DFT results

crystal, space group, case, method, remark, result
YRhBi2, "P4/nmm, No. 129", -, r²SCAN+rVV10, -, "ħω_p (intraband, unscreened) 5.24 eV; unscreened plasma energy (minimum over polarisation directions) 3.52 eV; first (lowest) plasmon energy 14.45 eV; −Re(ε)/Im(ε) at a wavelength of 633 nm 0.47; fraction of incident sunlight absorbed by an opaque specimen 35 %; light transmittance τ_v of a 10 nm layer 34 %"
amorphous HfAl2O5, -, "I on O's site, mean over sites", r2SCAN, the same calculation in HSE06 failed its lab check; a learned potential made the glass, transition level ε(0/+) measured from the VBM 4.01 eV; acceptor ionization energy (-/0) 4.06 eV; transition level ε(-/+) measured from the VBM 4.04 eV